DFT results

We ran r²SCAN+rVV10 on GdTeBr [Pmmn] and found that its θCW is -21 K. We ran DFT-r2SCAN on Y6ReO12 [R-3] and found that its θCW is 0.30 K. We ran r²SCAN+U on SrCuMg(PO4)2 [P-1] and found that its θCW is -1.7 K. We ran r²SCAN+U+rVV10 on NH4MnBr3 [P63] and found that its θCW is -96 K. We ran r²SCAN+rVV10 on C10H10Cl10Cu3N2 [P-1] and found that its θCW is -5.0 K. We ran r²SCAN+U on MnAs2O6 [P-31m] and found that its θCW is -22 K. When Fr2TaI6 [I4/mmm] is calculated with r²SCAN+rVV10, the θCW is -27 K. When CaCoTe2O8 [Cmmm] is calculated with r²SCAN+U, the θCW is -17 K.